Simulation summary

According to optB88-vdW, ZrSc$_{2}$Ti$_{3}$Sn$_{3}$ (space group Amm2, no. 38) has a volume of the conventional unit cell of 387.5 Å³ and a number of atoms in the cell of 18.

According to PBE, BaZrPb$_{2}$O$_{7}$ (space group Imma, no. 74) has a unit cell volume (Z = 4) of 674.4 Å³.

At the r2SCAN level, Fe$_{3}$CoB$_{3}$ (space group I4$_{1}$/amd, no. 141) shows a cell volume V of 482.2 Å³ and a number of atoms in the cell of 56.

According to r2SCAN, Ba$_{2}$SnTe$_{3}$ (space group C2/c, no. 15) has a unit cell volume of 986.1 Å³ and a number of atoms in the cell of 24.